First-principles data

Li2CdPuCl8 in P2/m; r2SCAN+U; average atomic basin volume of lithium from Bader analysis: 4.0 Å3; average atomic basin volume of cadmium from Bader analysis: 16.2 Å3; average atomic basin volume of plutonium from Bader analysis: 18.0 Å3; average atomic basin volume of chlorine from Bader analysis: 31.9 Å3
MnTl6I8 in P-31m, trigonal; r2SCAN+U+rVV10; average atomic basin volume of thallium from Bader analysis: 32.9 Å3; average atomic basin volume of manganese from Bader analysis: 14.0 Å3; average atomic basin volume of iodine from Bader analysis: 45.0 Å3